Compound  Space group  Case  Functional  Result
delta′-SrSiO3  #14  at 600 K  r²SCAN  κL 1.4 W m-1 K-1; phonon thermal conductivity of the isotopically pure crystal 1.4 W m-1 K-1; κL at 100 nm grain size 1.3 W m-1 K-1; phononic thermal diffusivity 0.52 mm²/s; CV per unit volume 2.69 MJ/(m³ K); heat-capacity-weighted relative anharmonic linewidth (% of phonon frequency) 5.0
orthorhombic AgP3O9  #20  at 300 K  r²SCAN  κL 1.7 W m-1 K-1; phonon thermal conductivity of the isotopically pure crystal 1.7 W m-1 K-1; κL at 100 nm grain size 1.4 W m-1 K-1; phononic thermal diffusivity 0.77 mm²/s; CV per unit volume 2.19 MJ/(m³ K)
epsilon-VO(PO4)  Cc  at 300 K  r²SCAN  κph ∥ a 8.1 W m-1 K-1; lattice thermal conductivity κl in the b direction 3.5 W m-1 K-1; c-axis lattice thermal conductivity 7.1 W m-1 K-1
Cr3B7O13I  F-43c  at 600 K  r2SCAN+U  κL 3.2 W m-1 K-1; phonon thermal conductivity of the isotopically pure crystal 3.3 W m-1 K-1; κL at 100 nm grain size 2.9 W m-1 K-1; phononic thermal diffusivity 0.90 mm²/s; CV per unit volume 3.58 MJ/(m³ K); heat-capacity-weighted relative anharmonic linewidth (% of phonon frequency) 6.9
MgMnGe2O6  C2/c  at 600 K  r2SCAN+U  κL 4.1 W m-1 K-1; phonon thermal conductivity of the isotopically pure crystal 4.1 W m-1 K-1; κL at 100 nm grain size 3.2 W m-1 K-1; phononic thermal diffusivity 1.2 mm²/s; CV per unit volume 3.32 MJ/(m³ K); heat-capacity-weighted relative anharmonic linewidth (% of phonon frequency) 3.6
Cu2Mg(PO4)2  P1  at 300 K  r²SCAN  κph ∥ a 7.1 W m-1 K-1; lattice thermal conductivity κl in the b direction 4.9 W m-1 K-1; c-axis lattice thermal conductivity 6.1 W m-1 K-1
monoclinic KMgMnCl6  #15  at 300 K  r2SCAN+U+rVV10  κph ∥ a 1.1 W m-1 K-1; lattice thermal conductivity κl in the b direction 0.90 W m-1 K-1; c-axis lattice thermal conductivity 0.53 W m-1 K-1
double perovskite Sr2ZnWO6  #14  at 600 K  r²SCAN  κL 1.7 W m-1 K-1; phonon thermal conductivity of the isotopically pure crystal 1.7 W m-1 K-1; κL at 100 nm grain size 1.6 W m-1 K-1; phononic thermal diffusivity 0.54 mm²/s; CV per unit volume 3.11 MJ/(m³ K); heat-capacity-weighted relative anharmonic linewidth (% of phonon frequency) 7.9
YSc2AlS6  R3  at 300 K  r²SCAN  κph ∥ a 3.2 W m-1 K-1; lattice thermal conductivity κl in the b direction 3.2 W m-1 K-1; c-axis lattice thermal conductivity 3.7 W m-1 K-1
hexagonal Cs3V2Br9  #194  at 300 K  r2SCAN+U+rVV10  κph ∥ a 0.42 W m-1 K-1; lattice thermal conductivity κl in the b direction 0.42 W m-1 K-1; c-axis lattice thermal conductivity 0.43 W m-1 K-1
rhombohedral Ca2Pd3O8  #166  at 300 K  r²SCAN  κL 27 W m-1 K-1; phonon thermal conductivity of the isotopically pure crystal 28 W m-1 K-1; κL at 100 nm grain size 13 W m-1 K-1; phononic thermal diffusivity 11 mm²/s; CV per unit volume 2.40 MJ/(m³ K); heat-capacity-weighted relative anharmonic linewidth (% of phonon frequency) 0.56
Rb2CdCl2F2  I4/mmm  at 300 K  r2SCAN+rVV10  κph ∥ a 2.3 W m-1 K-1; lattice thermal conductivity κl in the b direction 2.3 W m-1 K-1; c-axis lattice thermal conductivity 1.5 W m-1 K-1
Sr5Cr2N6  C2/c  at 300 K  r²SCAN  κph ∥ a 1.5 W m-1 K-1; lattice thermal conductivity κl in the b direction 1.4 W m-1 K-1; c-axis lattice thermal conductivity 1.2 W m-1 K-1
orthorhombic SrZnZr2N4  #63  at 300 K  r²SCAN  κL 3.3 W m-1 K-1; phonon thermal conductivity of the isotopically pure crystal 3.3 W m-1 K-1; κL at 100 nm grain size 2.7 W m-1 K-1; phononic thermal diffusivity 1.3 mm²/s; CV per unit volume 2.50 MJ/(m³ K); heat-capacity-weighted relative anharmonic linewidth (% of phonon frequency) 3.9
Hg2SnSe4  I-4  at 300 K  r2SCAN+rVV10  κL 0.98 W m-1 K-1; phonon thermal conductivity of the isotopically pure crystal 1.0 W m-1 K-1; κL at 100 nm grain size 0.64 W m-1 K-1; phononic thermal diffusivity 0.69 mm²/s; CV per unit volume 1.42 MJ/(m³ K); heat-capacity-weighted relative anharmonic linewidth (% of phonon frequency) 4.3
monoclinic La2ScRhO6  #14  at 600 K  r²SCAN  κph ∥ a 2.6 W m-1 K-1; lattice thermal conductivity κl in the b direction 2.4 W m-1 K-1; c-axis lattice thermal conductivity 2.6 W m-1 K-1